Simulation summary

DFT (r2SCAN) gives ZnAg2Sr4 (space group R-3m) a perceptual lightness L* of 79, a redness (a*) of 11, a b* of 16 and a chroma in the CIE L*a*b* colour space of 19.
DFT (r2SCAN) gives Zn4MoHf (space group F-43m) a perceptual lightness L* of 75, a redness (a*) of 2, a b* of -1 and a chroma in the CIE L*a*b* colour space of 2.
DFT (r2SCAN) predicts that Sn3Rh9Ho3Si2 (space group P-62m) has a perceptual lightness L* of 78, a redness (a*) of -1, a b* of 5 and a chroma in the CIE L*a*b* colour space of 6.
DFT (r2SCAN) gives Ag2Au9Ga4 (space group P-3m1) a perceptual lightness L* of 89, a redness (a*) of 1, a b* of 8 and a chroma in the CIE L*a*b* colour space of 8.
DFT (r2SCAN) predicts that PtNb2Zr2 (space group I4/mmm) has a perceptual lightness L* of 83, a redness (a*) of 1, a b* of 4 and a chroma in the CIE L*a*b* colour space of 4.
DFT (r2SCAN) gives AlIn3Sr (space group I4mm) a perceptual lightness L* of 82, a redness (a*) of 2, a b* of -8 and a chroma in the CIE L*a*b* colour space of 8.
DFT (r2SCAN) gives GaAu2LaSi (space group P4/nmm) a perceptual lightness L* of 76, a redness (a*) of -2, a b* of 1 and a chroma in the CIE L*a*b* colour space of 2.
DFT (r2SCAN) predicts that CaCd4 (space group Immm) has a perceptual lightness L* of 84, a redness (a*) of 0.00, a b* of 2 and a chroma in the CIE L*a*b* colour space of 2.
DFT (r2SCAN) gives Zn3Pd4Sr2Ge (space group P-4m2) a perceptual lightness L* of 83, a redness (a*) of 0.00, a b* of 7 and a chroma in the CIE L*a*b* colour space of 7.
DFT (r2SCAN) predicts that CoCrV4 (space group P4/mmm) has a perceptual lightness L* of 81, a redness (a*) of 1, a b* of 1 and a chroma in the CIE L*a*b* colour space of 2.
DFT (r2SCAN) gives Ti2PtAu (space group P4/mmm) a perceptual lightness L* of 77, a redness (a*) of 2, a b* of 3 and a chroma in the CIE L*a*b* colour space of 4.
DFT (r2SCAN) gives La2SiBC (space group P21/m) a perceptual lightness L* of 68, a redness (a*) of 2, a b* of 3 and a chroma in the CIE L*a*b* colour space of 4.